## Li2SrTiO4 (I4mm)
r2SCANh results
volume of the conventional unit cell (16 atoms): 187.4 Å³

## lead tin selenide (PbSn4Se5) (I4/mmm, no. 139)
PET-MAD-S 1.6 (machine-learned potential) results
unit-cell volume: 557.4 Å³
number of formula units Z: 2

## AuGeP (P3m1, no. 156)
DFT (PBEsol) results
conventional cell volume: 51.62 Å³
number of atoms in the cell: 3

## neptunium silicide (Np3Si4) (Cmmm, no. 65)
r2SCAN meta-GGA results
cell volume V: 288.5 Å³
number of atoms in the cell: 14
volume per atom: 20.61 Å³